Within PET-MAD-S 1.6 (machine-learned potential), CdPb2SeTe2 in P3m1 is found to have a volume of the conventional unit cell (6 atoms) of 241.3 Å³.
Mg5Pd in P-62m was studied in revTPSS, where its cell volume V (Z = 1) equals 116.4 Å³.